| Crystal | Space group | Case | Method | Remark | Result |
|---|---|---|---|---|---|
| P-4m2 CdZnTe2(001) [zincblende (100)] on I-42d CuAlTe2(001), fit 2 | - | - | r²SCAN+rVV10 | - | interfacial work of separation 1.70 J/m^2; minimum atom–atom separation across the interface 2.56 Å; interfacial dipole shift 0.04 eV |
| Y2ScAg2 | P4/mbm | - | DFT (r2SCAN) | - | mean Bader charge on yttrium atoms 1.53 e; mean Bader charge on scandium atoms 0.84 e; mean Bader charge on silver atoms -1.95 e |
| Al2S3 | R-3c | evaluated at temperature T = 300 K | DFT (r2SCAN) | - | lattice component of thermal conductivity (κl) 11 W/m·K; κ_lat without phonon-isotope scattering 11 W/m·K; phonon thermal conductivity κph in grains of size 100 nm 7.5 W/m·K; lattice heat diffusivity 5.1 mm²/s; CV/V 2.05 MJ/(m³ K); heat-capacity-weighted relative anharmonic linewidth (% of phonon frequency) 1.2 |
| CrPd3 | I4/mmm | -1.6% biaxial strain in the (001) plane | rMS-RPBEl | doubtful | E_strain 4.118 meV atom⁻¹; mean in-plane stress (negative in compression) -2.927 GPa |
| ScP5 | P21/m | - | DFT (r2SCAN) | - | phonon cutoff frequency 511 1/cm; phonon band center 287 1/cm; Debye temperature ΘD based on the mean phonon frequency ⟨ω⟩ 550 K; largest phonon band gap 80 1/cm; energy of zero-point lattice vibrations 53.3 meV atom⁻¹; cv at 298 K 0.627 J/(g K) |
| In2SnTeO8 | Cmmm | - | hybrid DFT (HSE06) | - | formation energy from the elements -1.42 eV atom⁻¹ |
| LaRuAs2 | I4/mmm | - | DFT (r2SCAN) | - | elastic stiffness C11 185 GPa; elastic stiffness C12 49.7 GPa; elastic stiffness C13 66.6 GPa; elastic stiffness C33 147 GPa; elastic stiffness C44 55.8 GPa; elastic stiffness C66 62.5 GPa |
| ordered Ba1.5Sr1.5SbN | P63/mmc | Va_{N}, at the allowed chemical potentials that minimize its formation energy | r²SCAN+rVV10 with HSE06 band edges | further charges may be stable | defect formation energy at the valence band maximum (q = +3) -1.50 eV; defect formation energy at the valence band maximum (q = +2) -1.46 eV; defect formation energy at the valence band maximum (q = +1) -0.38 eV |
| CaAg4Si2 | Cmmm | - | DFT (r2SCAN) | - | EFG tensor eigenvalue Vzz for Ca 0.35 ×10²¹ V/m²; asymmetry parameter η of the Ca EFG tensor 0.44; Ca NQCC (absolute value) 0.345 MHz; highest-frequency Ca NQR line 0.072 MHz; EFG tensor eigenvalue Vzz for Si 1.21 ×10²¹ V/m²; asymmetry parameter η of the Si EFG tensor 0.10 |
| ScZrNi4In2 | P-6m2 | - | DFT (r2SCAN) | - | V/N 15.8 Å^3/atom |
| SrPdPt2O6 | Cmmm | evaluated at temperature T = 300 K | DFT (r2SCAN) | - | lattice component of thermal conductivity (κl) 39 W/m·K; κ_lat without phonon-isotope scattering 40 W/m·K; phonon thermal conductivity κph in grains of size 100 nm 17 W/m·K; lattice heat diffusivity 15 mm²/s; CV/V 2.53 MJ/(m³ K); heat-capacity-weighted relative anharmonic linewidth (% of phonon frequency) 0.46 |
| NaH2PO4·2H2O | P212121 | - | DFT (r2SCAN) | signs depend on the cell's orientation | e14 -0.02 C m⁻²; e25 -0.07 C m⁻²; e36 -0.03 C m⁻² |
| K3La2PrO6 | C2/m | - | DFT (r2SCAN) | - | effective electron mass along c* 0.70 m_0; electron effective mass along the a axis 0.88 m_0; effective electron mass in the b direction 0.88 m_0 |
| Mg5O4(OH)2 | P-3m1 | - | hybrid DFT (HSE06) | - | calculated smallest valence-to-conduction band separation at the same k-point 6.01 eV; calculated band gap with SOC 6.00 eV |
| junction between SrHf0.75Ti0.25O3 and KTaO3 on a (001) SrZrO3 substrate | - | - | a dielectric-dependent hybrid + SOC | - | ΔEv (SrHf0.75Ti0.25O3 relative to KTaO3) -0.264 eV; calculated band gap of SrHf0.75Ti0.25O3 4.769 eV; calculated band gap of KTaO3 3.526 eV |
| CsScTe3O8 | P-1 | - | DFT (r2SCAN) | - | Te 5p PDOS per atom integrated over occupied states 1.9; barycentre of the filled part of the Te 5p band referenced to the valence band edge Ev -3.96 eV; O 2p PDOS per atom integrated over occupied states 5.0; barycentre of the filled part of the O 2p band referenced to the valence band edge Ev -2.28 eV |
| Cs3NpCl6 | C2/m | - | r²SCAN+U | - | saturation magnetisation μ_0M_s 0.11 T |
| Ba2Mg2O2SeTe | P3m1 | - | SevenNet-0 (machine-learned potential) | - | lowest optical phonon frequency at Γ (imaginary shown as negative) 44.89 1/cm |
| Mo3Te3S | R-3 | - | DFT (r2SCAN) | - | volumetric mass density 6.61 g/cc; energy above the convex hull of competing phases 31 meV atom⁻¹; cohesive energy 4.21 eV atom⁻¹; density of states at the Fermi energy 0.56 per eV per atom |
| AuAsSe | P21/c | - | hybrid DFT (HSE06) | - | calculated smallest valence-to-conduction band separation at the same k-point 0.92 eV; calculated band gap with SOC 0.40 eV; calculated direct band gap with SOC 0.93 eV |
| SrMgS2O8 | R-3 | - | DFT (LDA) | - | hole effective mass (harmonic mean over directions) 2.994 m_0 |
| Au3GeBi | Imma | - | DFT (r2SCAN) | - | EFG tensor eigenvalue Vzz for Ge -4.05 ×10²¹ V/m²; asymmetry parameter η of the Ge EFG tensor 0.33; Ge NQCC (absolute value) 19.2 MHz; highest-frequency Ge NQR line 3.17 MHz; EFG tensor eigenvalue Vzz for Bi -3.66 ×10²¹ V/m²; asymmetry parameter η of the Bi EFG tensor 0.27 |
| ZnSiO3 | Cmme | - | hybrid DFT (HSE06) | - | calculated electronic band gap 5.39 eV |
| LiCaYBr6 | P-31c | Mg_{Y} | r²SCAN+rVV10 with HSE06 band edges | further charges may be stable | no. of unpaired e⁻ (charge 0) 1; no. of unpaired e⁻ (charge -1) 0.00 |
| CsNaMoCl6 | P312 | +2.4% biaxial strain in the (0001) plane, other dimensions held | DFT (PBEsol) | without LO-TO splitting | top zone-centre optical mode 322 1/cm |
| V6PdGe | Pm-3 | - | r²SCAN + SOC | - | V orbital moment for magnetization along [111] -0.013 μ_B; V orbital moment for magnetization along [2 −1 −1] -0.012 μ_B |
| SrMg2F6 | P-31m | (11-20) slab, film 7.9 angstroms in thickness | DFT (r2SCAN) | - | surface ionization potential 8.78 eV |
| Ti4Co4Si7 | I4/mmm | - | DFT (r2SCAN) | - | G 133 GPa; modulus of elasticity 325 GPa; Poisson's ratio σ 0.23; volumetric mass density 5.50 g/cc; B 199 GPa; universal elastic anisotropy index 0.04 |
| Mg2ZrSO3 | Cm | - | DFT (LDA) | - | mixing energy relative to Mg2ZrO4 and Mg2ZrS4 in the C2/m structure 52.93 meV atom⁻¹ |
| Mg3Y4Co2 | P2/m | - | hybrid DFT (HSE06) | - | density of states within about 0.2 eV of the Fermi energy 0.560 states/eV per atom |
| 1:2 ordered perovskite Ba3CaNb2O9 | - | (01-12) slab, outermost layer half a plane of O, subsurface BaNb, from the bulk band edges | hybrid DFT (HSE06) | - | surface ionization potential 6.24 eV |
| B6P2AsSb3 | P3m1 | (10-10) plane strained biaxially by -1.6% | PET-MAD-S 1.6 (machine-learned potential) | - | V/N 14.8 Å^3/atom |